tetragonal Cu1 Nb5 (space group P4/mmm, no. 123) by r²SCAN -> nearest neighbours (Nb–Cu) 2.74 Å, nearest neighbours (Nb–Nb) 2.81 Å